DFT results

Within r2SCAN, Ir2NiMo (Pmmn) is found to have an interband ε2 (3 eV) of 35 and an interband ε2 (5 eV) of 10.
Pd4Ca2GeP3 (P-4m2) was studied in r2SCAN, where its interband ε2 (3 eV) equals 4.3 and its interband ε2 (5 eV) equals 6.7.
Within r2SCAN, PtNi8P2 (Cm) is found to have an interband ε2 (0.5 eV) of 123, an interband ε2 (0.75 eV) of 72, an interband ε2 (1 eV) of 47, an interband ε2 (1.25 eV) of 36, an interband ε2 (1.5 eV) of 30 and an interband ε2 (2 eV) of 19.
AgCu7 (Cmmm) was studied in r2SCAN, where its interband ε2 (3 eV) equals 6.5 and its interband ε2 (5 eV) equals 6.3.
Within r2SCAN, Ru5NbHf4 (P4/mmm) is found to have an interband ε2 (0.5 eV) of 44, an interband ε2 (0.75 eV) of 49, an interband ε2 (1 eV) of 32, an interband ε2 (1.25 eV) of 24, an interband ε2 (1.5 eV) of 21 and an interband ε2 (2 eV) of 24.
Within r2SCAN, Al2MnCe (Cmcm) is found to have an interband ε2 (3 eV) of 18 and an interband ε2 (5 eV) of 8.8.
Sn2NiY (Immm) was studied in r2SCAN, where its interband ε2 (0.5 eV) equals 37, its interband ε2 (0.75 eV) equals 22, its interband ε2 (1 eV) equals 24, its interband ε2 (1.25 eV) equals 25, its interband ε2 (1.5 eV) equals 21 and its interband ε2 (2 eV) equals 22.
Zn4PdSc (F-43m) was studied in r2SCAN, where its interband ε2 (3 eV) equals 16 and its interband ε2 (5 eV) equals 7.6.
Zn3Pd2Zr (P4mm) was studied in r2SCAN, where its interband ε2 (0.5 eV) equals 117, its interband ε2 (0.75 eV) equals 55, its interband ε2 (1 eV) equals 41, its interband ε2 (1.25 eV) equals 23, its interband ε2 (1.5 eV) equals 15 and its interband ε2 (2 eV) equals 11.
Ni7GeP2 (I4/mmm) was studied in r2SCAN, where its interband ε2 (0.5 eV) equals 55, its interband ε2 (0.75 eV) equals 48, its interband ε2 (1 eV) equals 41, its interband ε2 (1.25 eV) equals 36, its interband ε2 (1.5 eV) equals 28 and its interband ε2 (2 eV) equals 17.
CrTlBr3 (Pm-3m) was studied in r2SCAN+U+rVV10, where its interband ε2 (0.5 eV) equals 4.0, its interband ε2 (0.75 eV) equals 8.3, its interband ε2 (1 eV) equals 3.8, its interband ε2 (1.25 eV) equals 0.94, its interband ε2 (1.5 eV) equals 0.34 and its interband ε2 (2 eV) equals 0.14.
FeZr6Ge2 (P-62m) was studied in r2SCAN, where its interband ε2 (0.5 eV) equals 86, its interband ε2 (0.75 eV) equals 57, its interband ε2 (1 eV) equals 34, its interband ε2 (1.25 eV) equals 28, its interband ε2 (1.5 eV) equals 25 and its interband ε2 (2 eV) equals 19.
Zn3Cu8 (C2/m) was studied in r2SCAN, where its interband ε2 (0.5 eV) equals 40, its interband ε2 (0.75 eV) equals 9.6, its interband ε2 (1 eV) equals 4.7, its interband ε2 (1.25 eV) equals 2.7, its interband ε2 (1.5 eV) equals 1.6 and its interband ε2 (2 eV) equals 1.1.
Au8Mg2Sb (C2/m) was studied in r2SCAN, where its interband ε2 (0.5 eV) equals 105, its interband ε2 (0.75 eV) equals 83, its interband ε2 (1 eV) equals 63, its interband ε2 (1.25 eV) equals 38, its interband ε2 (1.5 eV) equals 32 and its interband ε2 (2 eV) equals 19.
Within r2SCAN, PtPd3B (Imma) is found to have an interband ε2 (3 eV) of 9.6 and an interband ε2 (5 eV) of 6.3.
In2Pd3Sc2 (R-3m) was studied in r2SCAN, where its interband ε2 (3 eV) equals 12 and its interband ε2 (5 eV) equals 10.